Computed values

Crystal & Space group & Method & Strongest infrared line [cm-1] & Strongest infrared line's intensity [km/mol] & Total infrared intensity [km/mol] & Highest polar longitudinal frequency [cm-1] \\
\hline
triclinic Gd$_3$O$_{12}$Y$_5$ & P1, triclinic & r2SCAN and HSE06 & 349 & 1850 & 16742 & 617 \\